Calculated properties

La₃NdFe₄O₁₂ (Pm)
functional: r2SCAN+U
remark: 4f moments left out
maximum atomic magnetic moment μ_max: 3.93 μ_B
μ_0M_s: 0.00 T
min(E_non-FM) − EFM: -236 meV per magnetic atom